Simulation summary

We ran PBEsol+DMFT on orthorhombic Mg<sub>3</sub>Rh<sub>2</sub>Cu (space group Cmmm, #65) and found that its Sommerfeld parameter γ is 3.036 mJ/(mol K²). When Sc2Cr2CSi2 (space group C2/m) is calculated with PBEsol+DMFT, the Sommerfeld parameter γ is 8.603 mJ/(mol K²). We ran PBEsol+DMFT on LaTiP2 (space group R-3m, No. 166) and found that its Sommerfeld parameter γ is 6.188 mJ/(mol K²). When trigonal NbW<sub>3</sub>S<sub>7</sub>Te (space group P3m1, #156) is calculated with PBEsol+DMFT, the Sommerfeld parameter γ is 7.37 mJ/(mol K²). We ran PBEsol+DMFT on monoclinic Ta<sub>2</sub>Ru (space group C2/m, #12) (-2.4% uniaxial strain along [100]) and found that its Sommerfeld parameter γ is 5.292 mJ/(mol K²). When RuPt (space group P4/mmm) (+6.75% shear strain between [100] and [001]) is calculated with PBEsol+DMFT, the Sommerfeld parameter γ is 7.990 mJ/(mol K²). We ran PBEsol+DMFT on rhombohedral Ta<sub>2</sub>W<sub>3</sub>Ti<sub>2</sub> (space group R-3m, #166) and found that its Sommerfeld parameter γ is 22.498 mJ/(mol K²). We ran PBEsol+DMFT on tetragonal FeRu<sub>3</sub> (space group I4/mmm, #139) (remark: not the ground state) and found that its Sommerfeld parameter γ is 22.568 mJ/(mol K²). We ran PBEsol+DMFT on VRuAgZn (space group F-43m) and found that its Sommerfeld parameter γ is 22.908 mJ/(mol K²). When A15 Nb<sub>3</sub>Te is calculated with PBEsol+DMFT, the Sommerfeld parameter γ is 5.624 mJ/(mol K²). We ran PBEsol+DMFT on orthorhombic V<sub>2</sub>Cu<sub>3</sub>Pd<sub>3</sub> (space group C222, #21) (remark: not the ground state) and found that its Sommerfeld parameter γ is 75.448 mJ/(mol K²). We ran PBEsol+DMFT on Ca2PtNiN (space group P4/mmm, No. 123) and found that its Sommerfeld parameter γ is 8.475 mJ/(mol K²). We ran PBEsol+DMFT on trigonal Co<sub>3</sub>Pd<sub>2</sub>Pt<sub>3</sub> (space group P3m1, #156) and found that its Sommerfeld parameter γ is 208.40 mJ/(mol K²). When the (10-10) surface plane of hexagonal ZrCoGa (space group P-62m, #189) (7.9 Å film) is calculated with PBEsol+DMFT, the Sommerfeld parameter γ is 10.407 mJ/(mol K²). We ran PBEsol+DMFT on the (100) surface of CaFePN (space group P4/nmm) (3.6 Å film) and found that its Sommerfeld parameter γ is 38.496 mJ/(mol K²). When triclinic Pt<sub>7</sub>Ni<sub>4</sub> (space group P-1, #2) (+1% biaxial strain in the (010) plane) is calculated with PBEsol+DMFT, the Sommerfeld parameter γ is 84.57 mJ/(mol K²). When Pt4NiCu5 (space group C2/m) is calculated with PBEsol+DMFT, the Sommerfeld parameter γ is 29.27 mJ/(mol K²). We ran PBEsol+DMFT on MnRuP4 (space group P2/m) and found that its Sommerfeld parameter γ is 26.058 mJ/(mol K²). When cubic ReNi<sub>7</sub> (space group Fm-3m, #225) is calculated with PBEsol+DMFT, the Sommerfeld parameter γ is 45.336 mJ/(mol K²). When rhombohedral VW<sub>2</sub>N<sub>3</sub> (space group R32, #155) is calculated with PBEsol+DMFT, the Sommerfeld parameter γ is 9.252 mJ/(mol K²). We ran PBEsol+DMFT on orthorhombic Mo<sub>2</sub>RhPt (space group Cmmm, #65) and found that its Sommerfeld parameter γ is 7.660 mJ/(mol K²). When orthorhombic RhPtZnSn (space group Pmmm, #47) is calculated with PBEsol+DMFT, the Sommerfeld parameter γ is 2.596 mJ/(mol K²). When cubic FeSi (space group Pm-3m, #221) (+1% biaxial strain in the (001) plane) is calculated with PBEsol+DMFT, the Sommerfeld parameter γ is 1.730 mJ/(mol K²). Measurements on FeSi (cubic, P213) find a Sommerfeld coefficient of 5.1 mJ/(mol K²) (linear term below 0.1 K, from defect-induced carriers). We ran PBEsol+DMFT on orthorhombic TaW<sub>4</sub>Mo (space group Cmm2, #35) and found that its Sommerfeld parameter γ is 6.264 mJ/(mol K²). When monoclinic NiAgRuCu<sub>2</sub>Al<sub>5</sub> (space group Cm, #8) is calculated with PBEsol+DMFT, the Sommerfeld parameter γ is 9.44 mJ/(mol K²). When Co5Si3 (space group Cmmm) is calculated with PBEsol+DMFT, the Sommerfeld parameter γ is 21.304 mJ/(mol K²). We ran PBEsol+DMFT on tetragonal CoAg<sub>6</sub>Al (space group P4/mmm, #123) (+0.75% biaxial strain in the (001) plane) and found that its Sommerfeld parameter γ is 44.184 mJ/(mol K²). When trigonal Ni<sub>8</sub>Li<sub>3</sub>Cu (space group P-3m1, #164) is calculated with PBEsol+DMFT, the Sommerfeld parameter γ is 128.0 mJ/(mol K²). When PdNi2Cd3 (space group P4/mmm) is calculated with PBEsol+DMFT, the Sommerfeld parameter γ is 7.722 mJ/(mol K²). When Hf2V3Cu (space group R-3m) is calculated with PBEsol+DMFT, the Sommerfeld parameter γ is 20.646 mJ/(mol K²). We ran PBEsol+DMFT on Co5Ir (space group P4/mmm) (-1.5% biaxial strain in the (001) plane, other dimensions held) and found that its Sommerfeld parameter γ is 59.988 mJ/(mol K²). When TiCoCu (space group I4mm) (+2.4% biaxial strain in the (001) plane, other dimensions held) is calculated with PBEsol+DMFT, the Sommerfeld parameter γ is 12.456 mJ/(mol K²).